First-principles data

crystal & symmetry & method & mean interband ε2 from 800 to 2500 nm \\
\hline
La$_2$Zn$_6$Ga$_3$ & P$\bar{6}$2m, #189 & r2SCAN meta-GGA & 35 \\
Sc$_6$PN$_2$S$_3$ & C2/m, #12 & r2SCAN meta-GGA & 15 \\
Mg$_2$Pd$_5$Te & Pbam, #55 & r2SCAN meta-GGA & 32 \\
Ti2VC3 & Immm & r2SCAN meta-GGA & 14 \\